[r2SCAN+rVV10] Ti₂ZrMoSe₈ [C2/m]: volume of the conventional unit cell = 546.5 Å³, number of atoms in the cell = 24
[r²SCAN] ZrCoGe [Pnma]: volume of the conventional unit cell (Z = 4) = 184.1 Å³
[PET-OMat-S (machine-learned potential)] GaAl2As3 [Imm2]: volume of the conventional unit cell (12 atoms) = 283.6 Å³
[GGA-PBE] TiTa4O5 [C2/m]: volume of the conventional unit cell = 235.8 Å³, number of atoms in the cell = 20
[r²SCAN] MoGaB [Cmcm]: volume of the conventional unit cell = 139.2 Å³, number of formula units Z = 4
[LAK] HfSnO₄ [P-4m2]: volume of the conventional unit cell (Z = 1) = 68.81 Å³, volume per atom = 11.47 Å³
[GGA-PBEsol] AgAlS2 [C2/c] (remark: doubtful: it relaxed to a cell whose proportions differ from the given one's by over 8%): volume of the conventional unit cell (16 atoms) = 325.5 Å³, volume per atom = 20.35 Å³
[LAK] AlSbO3 [R3m]: volume of the conventional unit cell (hexagonal axes, Z = 3) = 175.2 Å³, volume per atom = 11.68 Å³
[r²SCAN] Cu4Au5In [P4/mmm]: volume of the conventional unit cell (10 atoms) = 155.4 Å³, volume per atom = 15.54 Å³
[r²SCAN] LuCuSn₂ [P4/nmm]: volume of the conventional unit cell = 170.9 Å³, number of formula units Z = 2
[r2SCAN+rVV10] Mg₂GaSbN₄ [Pc]: volume of the conventional unit cell (Z = 2) = 204.8 Å³
[GGA-PBE] barium hydride chloride [P6₃/mmc]: volume of the conventional unit cell = 148.0 Å³, number of formula units Z = 2
[r2SCAN+U+rVV10] NiMo₂O₇ [I4₁/amd]: volume of the conventional unit cell = 597.6 Å³, number of atoms in the cell = 40
[HSEsol] NiV15Si8O56 [R3]: volume of the conventional unit cell (hexagonal axes, 240 atoms) = 3190 Å³
[MACE-MPA-0 (machine-learned potential)] BiSbAs₂ [Pm]: volume of the conventional unit cell (Z = 1) = 113.5 Å³
[BEEF-vdW] Pt₄CoCu₅ [C2/m]: volume of the conventional unit cell (Z = 2) = 275.8 Å³